Simulation summary

Compound & Symmetry & Functional & Result \\
\hline
Mn6O & P-31m & GGA-PBEsol & unit cell volume (7 atoms) 68.77 Å³ \\
FeIrO$_{6}$Sr & P312 & HSE & unit cell volume 118.1 Å³; number of atoms in the cell 9 \\
Li2SrTa2Se7 & I4/mmm & r²SCAN & unit cell volume 560.0 Å³; number of atoms in the cell 24 \\
IrNaSe$_{2}$ & P$\bar{3}$m1 & DFT-LDA & unit cell volume (Z = 1) 79.62 Å³; volume per atom 19.90 Å³ \\
O$_{3}$Re & Cmcm & GGA-PBE & volume of the conventional unit cell 233.8 Å³; number of formula units Z 4 \\
As$_{3}$Ga$_{4}$N & P$\bar{4}$3m & r²SCAN & unit cell volume (Z = 1) 155.5 Å³ \\
GaLiSTe & Cc & MACE-MPA-0+D3(BJ) (machine-learned potential) & conventional cell volume (16 atoms) 380.9 Å³ \\
AuCu$_{4}$Tb & F$\bar{4}$3m & GGA-PBEsol & volume of the unit cell (Z = 4) 344.3 Å³ \\
As$_{4}$HgIn$_{4}$Se & R3m & HISS & volume of the conventional unit cell (hexagonal axes) 841.8 Å³; number of formula units Z 3; volume per atom 28.06 Å³ \\
Ag$_{5}$CuIn$_{2}$ & Pmm2 & GGA-PBE & volume of the conventional unit cell 146.0 Å³; number of atoms in the cell 8; volume per atom 18.25 Å³ \\
GeHgTe & P3m1 & rVV10 & volume of the conventional unit cell 90.45 Å³; number of atoms in the cell 3 \\
CaCl$_{3}$In & Cmcm & DFT-LDA & unit cell volume 509.0 Å³; number of atoms in the cell 20 \\
Li$_{2}$NaSb & Fm$\bar{3}$m & r2SCAN+rVV10 & unit cell volume 311.5 Å³; number of formula units Z 4 \\
ScGa2 & Cmmm & r2SCAN+rVV10 & unit-cell volume (12 atoms) 209.5 Å³ \\
Hg$_{2}$Zn & P6$_{3}$/mmc & r2SCAN+rVV10 & unit cell volume 125.4 Å³; number of formula units Z 2; volume per atom 20.90 Å³ \\
Fr$_{3}$Sb & P6$_{3}$/mmc & r2SCAN+rVV10 & unit-cell volume 456.4 Å³; number of formula units Z 2; volume per atom 57.05 Å³ \\
AlCoSm & Pnma & r²SCAN & unit cell volume 223.0 Å³; number of formula units Z 4 \\
Ce3EuErN5 & Cm & r²SCAN & unit cell volume 317.6 Å³; number of atoms in the cell 20 \\
CaCu$_{3}$O$_{12}$Tc$_{4}$ & Im$\bar{3}$ & r2SCAN+U & unit-cell volume 421.6 Å³; number of formula units Z 2; volume per atom 10.54 Å³ \\
As$_{3}$GaIn$_{3}$P & P3m1 & MACE-MPA-0+D3(BJ) (machine-learned potential) & volume of the conventional unit cell 212.7 Å³; number of formula units Z 1 \\
AgCuIn$_{2}$Se$_{4}$ & I$\bar{4}$2m & PET-OMAD-S (machine-learned potential) & volume of the conventional unit cell (Z = 2) 409.9 Å³ \\
O$_{10}$SbTa$_{3}$ & P4mm & GGA-PBEsol & unit cell volume (Z = 1) 261.2 Å³ \\
KNaO & P4/nmm & HSE06+D3 & cell volume 90.60 Å³; number of formula units Z 2; volume per atom 15.10 Å³ \\
CsLi$_{4}$P$_{2}$Rb & Pmm2 & GGA-PBEsol & unit cell volume 190.4 Å³; number of formula units Z 1; volume per atom 23.80 Å³ \\